{"formula": "Ag2MnV2O8", "sg": "Cm", "xc": "r²SCAN+U", "formation energy [eV/atom]": -1.7}
{"formula": "MgRh4Al3", "sg": "P4/mmm", "xc": "DFT-PBEsol", "formation energy [eV/atom]": -1.0}
{"formula": "LuHgSn", "sg": "F4̄3m", "xc": "DFT-PBEsol", "formation energy [eV/atom]": -0.3}
{"formula": "CsAs3O6", "sg": "P-3m1", "xc": "r²SCAN+rVV10", "formation energy [eV/atom]": -1.4}
{"formula": "AcAgO2", "sg": "R-3m", "xc": "r²SCAN+rVV10", "formation energy [eV/atom]": -2.3}
{"formula": "SrCaLu₂O₅", "sg": "Cmcm", "xc": "DFT-r2SCAN", "formation energy [eV/atom]": -3.5}
{"formula": "NbMoC₂", "sg": "R3̄m", "xc": "DFT-PBE", "formation energy [eV/atom]": -0.2}
{"formula": "Ti₂RhB₂", "sg": "P4/mbm", "xc": "DFT-r2SCAN", "formation energy [eV/atom]": -0.9}
{"formula": "RbSr₂Br₅", "sg": "I4/mcm", "xc": "r²SCAN+rVV10", "formation energy [eV/atom]": -2.3}
{"formula": "LiCuFeF₆", "sg": "P2", "xc": "r²SCAN+U", "formation energy [eV/atom]": -2.5}
{"formula": "LaAgNb₄O₁₂", "sg": "P1", "xc": "DFT-r2SCAN", "formation energy [eV/atom]": -2.8}
{"formula": "Ca₆La₆O₃(BO₃)₇F₃", "sg": "P6̄", "xc": "DFT-r2SCAN", "formation energy [eV/atom]": -3.4}
{"formula": "RuBe2", "sg": "Amm2", "case": "no spin", "xc": "DFT-r2SCAN", "formation energy [eV/atom]": -0.1}
{"formula": "K₂PdC₂", "sg": "P3̄m1", "xc": "r²SCAN+rVV10", "formation energy [eV/atom]": 0.0}
{"formula": "Ti₃MoW₂Se₁₂", "sg": "P6̄2m", "xc": "r²SCAN+rVV10", "formation energy [eV/atom]": -0.9}
{"formula": "CsCl-type Mg₀.₅Hg₀.₅", "xc": "DFT-r2SCAN", "formation energy [eV/atom]": -0.2, "experimental value": "formation enthalpy -56.3 kJ/mol for MgHg (298 K, Knudsen effusion mass spectrometry)"}